First-principles data

Formula & Symmetry & System & Method & Remark & Result \\
\hline
As2Zn & #96 & Te_As, 8b site (0.0, 0.98, 0.87), under growth conditions most favorable to the defect & r2SCAN with HSE06 band edges & further charges may be stable & formation energy with Fermi level at valence band top (charge +1) 0.23 eV; formation energy with Fermi level at valence band top (charge 0) 1.72 eV \\
Au3Ga5Sr2 & #72 & - & DFT (r2SCAN) & - & width of hyperbolic range 0.00 eV; mean interband ε2 from 800 to 2500 nm 37 \\
ordered Hf0.75Ti0.25O2 & #121 & - & hybrid DFT (HSE06) & - & theoretical least direct gap 5.33 eV \\
AgSn2Zr & #123 & - & hybrid DFT (HSE06) & - & density of states within about 0.4 eV of the Fermi level 0.419 states/eV per atom \\
BaSr2RuO6 & P21/c & - & DFT (r2SCAN) & - & theoretical whole band gap of the insulating spin 1.31 eV \\
Ge2HgNiO6 & #15 & - & r2SCAN+U & - & quadrupole coupling size (Ge) 38.6 MHz; highest NQR line (Ge) 6.39 MHz \\
As2Ca2Sr & #164 & - & r2SCAN+rVV10 and r2SCAN & - & mean longitudinal polar phonon 25 meV \\
Pt(111) on Sr-ended SrZrO3(010) (orthorhombic perovskite structure) & - & - & r2SCAN+rVV10 & this method failed a lab check: a work of adhesion's change between two substrates & work of separation 1.11 J/m²; work of adhesion (at most twice the metal's surface energy) 1.11 J/m²; contact angle 118 degrees \\
IrSrZn2 & #160 & La_Sr, 1-in-8 replacement & DFT-PBEsol & - & substitution energy -0.60 eV \\
Pd3Ti2 & #12 & - & hybrid DFT (HSE06) & doubtful: it relaxed to a cell whose proportions differ from the given one's by over 8% & energy of formation -0.68 eV per atom \\
AgAu & #141 & - & DFT (r2SCAN) & - & permittivity at 633 nm (ε1) -16; permittivity at 633 nm (ε2) 2.7 \\
RuScTa2 & #71 & - & DFT (r2SCAN) & - & resistivity times mean free path along worst axis 18.4 ×10⁻¹⁶ Ω m² \\